When LaCo2Zn [R3m] is calculated with r2SCAN meta-GGA, the average volume of lanthanum atoms by Bader partitioning is 24.2 Å^3, the average volume of cobalt atoms by Bader partitioning is 16.9 Å^3 and the average volume of zinc atoms by Bader partitioning is 17.6 Å^3. When WFeRh2 [I4/mmm] is calculated with r2SCAN meta-GGA, the average volume of tungsten atoms by Bader partitioning is 13.9 Å^3, the average volume of iron atoms by Bader partitioning is 10.5 Å^3 and the average volume of rhodium atoms by Bader partitioning is 15.4 Å^3. When LaVON [P4/nmm] is calculated with r2SCAN meta-GGA, the average volume of lanthanum atoms by Bader partitioning is 21.7 Å^3, the average volume of vanadium atoms by Bader partitioning is 15.5 Å^3, the average volume of oxygen atoms by Bader partitioning is 14.1 Å^3 and the average volume of nitrogen atoms by Bader partitioning is 14.8 Å^3. We ran r2SCAN meta-GGA on Ca2MnIr3Ga4 [P-4m2] and found that its average volume of calcium atoms by Bader partitioning is 13.2 Å^3, its average volume of manganese atoms by Bader partitioning is 14.3 Å^3, its average volume of iridium atoms by Bader partitioning is 26.4 Å^3 and its average volume of gallium atoms by Bader partitioning is 15.5 Å^3. When Y4SiCBi [Cmcm] is calculated with r2SCAN meta-GGA, the average volume of yttrium atoms by Bader partitioning is 17.2 Å^3, the average volume of silicon atoms by Bader partitioning is 43.1 Å^3, the average volume of carbon atoms by Bader partitioning is 17.9 Å^3 and the average volume of bismuth atoms by Bader partitioning is 46.2 Å^3. When PrCdAsO [P4/nmm] is calculated with r2SCAN meta-GGA, the average volume of praseodymium atoms by Bader partitioning is 19.2 Å^3, the average volume of cadmium atoms by Bader partitioning is 19.4 Å^3, the average volume of arsenic atoms by Bader partitioning is 29.6 Å^3 and the average volume of oxygen atoms by Bader partitioning is 13.9 Å^3. We ran r2SCAN meta-GGA on Li3Nb6O11 [P-3m1] and found that its average volume of lithium atoms by Bader partitioning is 3.2 Å^3, its average volume of niobium atoms by Bader partitioning is 11.5 Å^3 and its average volume of oxygen atoms by Bader partitioning is 14.0 Å^3. When SrPt2GaSn [P21/m] is calculated with r2SCAN meta-GGA, the average volume of strontium atoms by Bader partitioning is 18.6 Å^3, the average volume of platinum atoms by Bader partitioning is 26.6 Å^3, the average volume of gallium atoms by Bader partitioning is 16.0 Å^3 and the average volume of tin atoms by Bader partitioning is 20.8 Å^3. We ran r2SCAN meta-GGA on Sr3Ca2Ag4 [C2/m] and found that its average volume of strontium atoms by Bader partitioning is 24.8 Å^3, its average volume of calcium atoms by Bader partitioning is 19.6 Å^3 and its average volume of silver atoms by Bader partitioning is 44.2 Å^3. We ran r2SCAN+U+rVV10 on CdCl2-type CoCl2 and found that its average volume of cobalt atoms by Bader partitioning is 10.4 Å^3 and its average volume of chlorine atoms by Bader partitioning is 26.1 Å^3. When Mg12Zn6Ga [R-3] is calculated with r2SCAN meta-GGA, the average volume of magnesium atoms by Bader partitioning is 8.3 Å^3, the average volume of zinc atoms by Bader partitioning is 34.7 Å^3 and the average volume of gallium atoms by Bader partitioning is 48.5 Å^3. We ran r2SCAN meta-GGA on KH2PO4 [P2/c] and found that its average volume of potassium atoms by Bader partitioning is 20.5 Å^3, its average volume of hydrogen atoms by Bader partitioning is 1.6 Å^3, its average volume of phosphorus atoms by Bader partitioning is 3.0 Å^3 and its average volume of oxygen atoms by Bader partitioning is 18.4 Å^3. When Pb2Nb2O3(SeO3)4 [C2/c] is calculated with r2SCAN meta-GGA, the average volume of lead atoms by Bader partitioning is 21.2 Å^3, the average volume of niobium atoms by Bader partitioning is 9.3 Å^3, the average volume of selenium atoms by Bader partitioning is 15.9 Å^3 and the average volume of oxygen atoms by Bader partitioning is 15.3 Å^3. We ran r2SCAN meta-GGA on Cu2B2Se3S [C2] and found that its average volume of copper atoms by Bader partitioning is 13.7 Å^3, its average volume of boron atoms by Bader partitioning is 6.2 Å^3, its average volume of selenium atoms by Bader partitioning is 22.9 Å^3 and its average volume of sulfur atoms by Bader partitioning is 20.7 Å^3. When Sc3MnGa2 [Cmmm] is calculated with r2SCAN meta-GGA, the average volume of scandium atoms by Bader partitioning is 12.4 Å^3, the average volume of manganese atoms by Bader partitioning is 23.2 Å^3 and the average volume of gallium atoms by Bader partitioning is 26.5 Å^3. We ran r2SCAN meta-GGA on RbSrInO3 [Cmcm] and found that its average volume of rubidium atoms by Bader partitioning is 27.1 Å^3, its average volume of strontium atoms by Bader partitioning is 17.8 Å^3, its average volume of indium atoms by Bader partitioning is 13.9 Å^3 and its average volume of oxygen atoms by Bader partitioning is 17.9 Å^3.